Simulation summary

* SiO₂ [C2]: DFT-r2SCAN unit cell volume 408.5 Å³, number of formula units Z 8, volume per atom 17.02 Å³
* B19 MoIr [Pmma]: DFT-PBE cell volume V (4 atoms) 59.81 Å³
* VSr₃PO₈ [R3m]: HISS cell volume (hexagonal axes) 518.7 Å³, number of atoms in the cell 39
* CuNa₂F₄ [P2₁/c]: MACE-MPA-0 (machine-learned potential) unit-cell volume 183.2 Å³, number of atoms in the cell 14, volume per atom 13.08 Å³
* Ga2SiGeO6 [P31m]: DFT-PBEsol unit cell volume (10 atoms) 120.7 Å³
* TaPdF₆ [C2/m]: r2SCAN+rVV10 cell volume V (16 atoms) 228.4 Å³
* ordered Ba₀.₅Sr₀.₅TiO₃ [Cm]: MACE-MPA-0 (machine-learned potential) unit cell volume (20 atoms) 258.0 Å³
* NaCaAlSi2O7 [P21]: DFT-r2SCAN unit cell volume 293.5 Å³, number of formula units Z 2, volume per atom 12.23 Å³
* BiAl15As16S48 [Cm]: optB86b-vdW volume of the conventional unit cell (Z = 2) 3483 Å³
* Co3ZnGa3 [Pmma]: DFT-r2SCAN volume of the conventional unit cell (14 atoms) 181.0 Å³, volume per atom 12.93 Å³
* In₃NPAs [P3m1]: PET-MAD-S 1.6 (machine-learned potential) cell volume V (6 atoms) 137.4 Å³
* Al₄PrLa [F4̄3m]: DFT-r2SCAN unit cell volume 530.6 Å³, number of atoms in the cell 24
* Sn₂CdPbSe₄ [Pmmm]: sX-LDA cell volume 205.1 Å³, number of formula units Z 1
* Pt₃Co₂ [C2/m]: MACE-MPA-0 (machine-learned potential) unit-cell volume (10 atoms) 140.4 Å³
* YAgCa₂ [P4mm]: DFT-r2SCAN volume of the conventional unit cell 129.3 Å³, number of atoms in the cell 4
* RaAg₂GeS₄ [I4̄2m]: DFT-r2SCAN volume of the unit cell 391.7 Å³, number of formula units Z 2